According to SevenNet-0 (machine-learned potential), monoclinic LuAg$_{2}$RuO$_{4}$ (C2/m, no. 12) has a unit cell volume (Z = 2) of 231.4 Å³.
At the r2SCAN level, Nb2Ru3Pt3 (Pmmm) shows a volume of the unit cell of 119.4 Å³, a number of atoms in the cell of 8 and a volume per atom of 14.93 Å³.
At the r²SCAN+D3(BJ) level, C3H3P7S3 (P-1) shows a unit cell volume of 526.8 Å³ and a number of atoms in the cell of 32.
According to MS2, hexagonal YRu$_{2}$Ga$_{3}$ (P6/mmm, no. 191) has a volume of the unit cell (6 atoms) of 100.4 Å³ and a volume per atom of 16.73 Å³.
According to PET-OMAD-S (machine-learned potential), monoclinic In$_{2}$GaAlAs$_{3}$P (Cm, no. 8) has a unit cell volume of 395.2 Å³ and a number of formula units Z of 2.
According to PET-MAD-S 1.6 (machine-learned potential), In3AlP2Sb2 (Fmm2) has a unit cell volume of 915.0 Å³ and a number of formula units Z of 4.
According to PBEsol, tetragonal Ag$_{2}$LiAsSe$_{4}$ (I-4, no. 82) has a conventional cell volume of 390.4 Å³ and a number of formula units Z of 2.
At the HSE06 level, orthorhombic cobalt trifluoride (Ibam, no. 72) shows a unit-cell volume of 216.3 Å³ and a number of atoms in the cell of 16.
At the r²SCAN+rVV10 level, monoclinic WTi$_{2}$S$_{6}$ (C2/m, no. 12) shows a volume of the conventional unit cell (18 atoms) of 345.3 Å³.
According to HSE06, rhombohedral NiMoO$_{3}$ (R-3, no. 148) has a unit cell volume (hexagonal axes, Z = 6) of 305.6 Å³.
At the r²SCAN+U+rVV10 level, orthorhombic chromium(II) orthosilicate (Fddd, no. 70) shows a cell volume (Z = 8) of 605.9 Å³.
At the HISS level, orthorhombic SrCaZnAs$_{2}$ (Cmc2$_{1}$, no. 36) shows a volume of the conventional unit cell (20 atoms) of 503.1 Å³ and a volume per atom of 25.15 Å³.